Simulation summary

NiAl (nickel monoaluminide) (space group #12)
functional: DFT-r2SCAN
incompressibility: 169 GPa
observed: NiAl (Pm-3m): bulk modulus = 166 GPa